Calculated properties

Within r2SCAN, SrFe2As2 [I4/mmm, #139] is found to have a Re εr at 633 nm wavelength of 5.9 and an imaginary permittivity ε″ at 633 nm of 17.
Within r2SCAN, CePd2Ga3 [P6/mmm, #191] is found to have a Re εr at 633 nm wavelength of -5.3 and an imaginary permittivity ε″ at 633 nm of 14.
antiperovskite Ti3TlC was studied in r2SCAN, where its Re εr at 633 nm wavelength equals 16 and its imaginary permittivity ε″ at 633 nm equals 18.
Within r2SCAN, PdCu4Ga4 [I4/mmm] is found to have a Re εr at 633 nm wavelength of -16 and an imaginary permittivity ε″ at 633 nm of 17.
Within r2SCAN, Ti3Mn2Au [P4/mmm, #123] is found to have a Re εr at 633 nm wavelength of -2.2 and an imaginary permittivity ε″ at 633 nm of 14.
La2Pd4Ga3Bi [P-4m2] was studied in r2SCAN, where its Re εr at 633 nm wavelength equals -9.5 and its imaginary permittivity ε″ at 633 nm equals 14.
Hf4O [Cmce, #64] was studied in r2SCAN, where its Re εr at 633 nm wavelength equals 6.4 and its imaginary permittivity ε″ at 633 nm equals 22.
β-YbAlB4 was studied in r2SCAN, where its Re εr at 633 nm wavelength equals 0.96 and its imaginary permittivity ε″ at 633 nm equals 11.
Within r2SCAN, BaMg2Au4Al [R-3m] is found to have a Re εr at 633 nm wavelength of -11 and an imaginary permittivity ε″ at 633 nm of 23.
YRuB [P-6m2] was studied in r2SCAN, where its Re εr at 633 nm wavelength equals 1.7 and its imaginary permittivity ε″ at 633 nm equals 25.
Within r2SCAN, Pt3CuB [R-3m, #166] is found to have a Re εr at 633 nm wavelength of -8.2 and an imaginary permittivity ε″ at 633 nm of 17.
La2Au4Al3Ge [P-4m2, #115] was studied in r2SCAN, where its Re εr at 633 nm wavelength equals -1.9 and its imaginary permittivity ε″ at 633 nm equals 21.
Cu6AuSi [P-6m2, #187] was studied in r2SCAN, where its Re εr at 633 nm wavelength equals -16 and its imaginary permittivity ε″ at 633 nm equals 14.
Pd4Cu3Ag2 [C2/m, #12] was studied in r2SCAN, where its Re εr at 633 nm wavelength equals -8.1 and its imaginary permittivity ε″ at 633 nm equals 17.
Within r2SCAN, Hf5Cu3 [P4/mmm] is found to have a Re εr at 633 nm wavelength of 2.6 and an imaginary permittivity ε″ at 633 nm of 15.
chalcopyrite TlCuSe2 was studied in r2SCAN, where its Re εr at 633 nm wavelength equals 2.6 and its imaginary permittivity ε″ at 633 nm equals 8.4.
CaScNi2P2 [P-3m1, #164] was studied in r2SCAN, where its Re εr at 633 nm wavelength equals 3.2 and its imaginary permittivity ε″ at 633 nm equals 8.9.
YNiPt [P-62m] was studied in r2SCAN, where its Re εr at 633 nm wavelength equals -1.2 and its imaginary permittivity ε″ at 633 nm equals 22.
Within r2SCAN, Zr2NbCu [P4/mmm] is found to have a Re εr at 633 nm wavelength of -6.0 and an imaginary permittivity ε″ at 633 nm of 19.
Sc4NiAg3 [P4/mmm, #123] was studied in r2SCAN, where its Re εr at 633 nm wavelength equals -1.7 and its imaginary permittivity ε″ at 633 nm equals 6.7.
Ba2AgAu7 [P-4m2, #115] was studied in r2SCAN, where its Re εr at 633 nm wavelength equals -5.6 and its imaginary permittivity ε″ at 633 nm equals 9.5.
Within r2SCAN+rVV10, PtAlSe4 [P2/m] is found to have a Re εr at 633 nm wavelength of 7.5 and an imaginary permittivity ε″ at 633 nm of 7.9.
Li2Mn2As2H [I4/mmm, #139] was studied in r2SCAN, where its Re εr at 633 nm wavelength equals 2.8 and its imaginary permittivity ε″ at 633 nm equals 7.5.
Within r2SCAN, VMo5B4 [P4/m, #83] is found to have a Re εr at 633 nm wavelength of -4.1 and an imaginary permittivity ε″ at 633 nm of 22.